stishovite (silicon dioxide) by TASK → electron band mass 0.47 m0; vs experimental value: SiO2 (amorphous): electron mass = 0.5 m_e (film, tunnelling effective mass, thermally grown thin oxide, Fowler-Nordheim tunnelling)
chalcopyrite BeSiAs₂ by HSE06 hybrid DFT → theoretical E_g^dir 1.66 eV
Rb₃Mn₂As₂Cl (space group Cmcm) by r²SCAN+rVV10 → formation energy per atom -1.03 eV/atom
SnSO₄ (tin(II) sulfate) (space group Pnma) by HSE06 hybrid DFT → theoretical E_g^dir 5.25 eV, theoretical E_gap with SO coupling 4.90 eV, crystallographic density D_x 3.81 g cm⁻³, E_compound − E_competing phases 16 meV/atom; vs experimental value: density = 4.15 g/cm³ (orthorhombic, 298 K)